DFT results

Calculations on a V3W/a-HfO2 stack with r2SCAN with HSE06 band edges (remark: a learned potential made the glass; doubtful) yield a Schottky barrier height for holes of 4.17 eV.
Calculations on the a-Zr0.6Ga0.4O1.8–4H-SiC interface with r2SCAN with hybrid band edges (remark: a learned potential made the glass) yield a valence-band offset ΔEv (hole barrier) of 1.889 eV.
With r2SCAN with HSE06 band edges, we obtain for a crystalline Ti3YN4/a-HfO2 stack, with 4.5 O/nm² at the interface (remark: a learned potential made the glass; doubtful) a Schottky barrier height for holes of 3.368 eV.
Calculations on Zr3Mo on amorphous Al2O3 with r2SCAN with HSE06 band edges (remark: a learned potential made the glass; doubtful) yield a Schottky barrier height for holes of 4.594 eV.
With r2SCAN with HSE06 band edges, we obtain for a crystalline TiZrN2/a-HfSiO4 stack, with 7 O/nm² at the interface (remark: a learned potential made the glass; doubtful) a Schottky barrier height for holes of 3.52 eV.
Calculations on the a-Zr0.8Mg0.2O1.8–4H-SiC interface with r2SCAN with hybrid band edges (remark: a learned potential made the glass) yield a valence-band offset ΔEv (hole barrier) of 2.194 eV.
Calculations on a crystalline NbZrN2/a-Al2O3 stack with r2SCAN with HSE06 band edges (remark: a learned potential made the glass; doubtful) yield a Schottky barrier height for holes of 5.017 eV.
Calculations on a crystalline Zr3AlN4/a-HfSiO4 stack, with 4.5 O/nm² at the interface with r2SCAN with HSE06 band edges (remark: a learned potential made the glass; doubtful) yield a Schottky barrier height for holes of 4.593 eV.
Calculations on crystalline WC on amorphous Al2O3 with r2SCAN with HSE06 band edges (remark: a learned potential made the glass; doubtful) yield a Schottky barrier height for holes of 4.143 eV.
Calculations on amorphous Si0.9Ta0.1O1.76N0.2 on 4H-SiC with r2SCAN with hybrid band edges (remark: a learned potential made the glass) yield a valence-band offset ΔEv (hole barrier) of 2.338 eV.
With r2SCAN+rVV10 with HSE06 band edges, we obtain for a TbZn(110)/Bi4Ge3O12(110) Schottky contact (remark: this method failed a lab check: a barrier's change between two metals on one substrate; 4f levels left out) a Schottky barrier height for holes of 3.32 eV.
With r2SCAN with HSE06 band edges, we obtain for a Ti3Ag/a-HfO2 stack (remark: a learned potential made the glass; doubtful) a Schottky barrier height for holes of 4.284 eV.